Calculated properties

When Al$_7$LiN$_{10}$Si$_2$ in P2$_1$ is calculated with G0W0 with the Wannier-Mott model (from r²SCAN), the energy of the lowest direct exciton by G0W0 and the Bethe-Salpeter equation is 6.13 eV.

When lithium chlorate (LiClO$_3$) in P1 is calculated with G0W0 with the Bethe-Salpeter equation (from r²SCAN), the energy of the lowest direct exciton by G0W0 and the Bethe-Salpeter equation is 4.28 eV and the calculated binding energy of the exciton that the optical gap counts is 3.24 eV.

We ran G0W0 with the Bethe-Salpeter equation (from r²SCAN) on H$_6$Rb$_2$Si in Fm$\bar{3}$m and found that its energy of the lowest direct exciton by G0W0 and the Bethe-Salpeter equation is 4.51 eV and its calculated binding energy of the exciton that the optical gap counts is 0.76 eV.

We ran G0W0 with the Wannier-Mott model (from r²SCAN) on LiMg$_2$Te$_3$Tl in P3m1 and found that its energy of the lowest direct exciton by G0W0 and the Bethe-Salpeter equation is 3.25 eV.

We ran G0W0 with the Wannier-Mott model (from r²SCAN) on Cl$_3$INb in Imm2 and found that its energy of the lowest direct exciton by G0W0 and the Bethe-Salpeter equation is 1.00 eV.

We ran G0W0 with the Bethe-Salpeter equation (from r²SCAN) on HgNa$_2$S$_4$Si in I$\bar{4}$ and found that its energy of the lowest direct exciton by G0W0 and the Bethe-Salpeter equation is 3.66 eV and its calculated binding energy of the exciton that the optical gap counts is 0.41 eV.

When BrCl$_3$Pb in C2/m is calculated with G0W0 with the Bethe-Salpeter equation (from r²SCAN), the energy of the lowest direct exciton by G0W0 and the Bethe-Salpeter equation is 2.85 eV and the calculated binding energy of the exciton that the optical gap counts is 1.56 eV.

When Cs$_2$LiNbS$_4$ in Fddd is calculated with G0W0 with the Bethe-Salpeter equation (from r²SCAN), the energy of the lowest direct exciton by G0W0 and the Bethe-Salpeter equation is 2.92 eV and the binding energy of the lowest singlet exciton on G0W0's levels is 1.34 eV.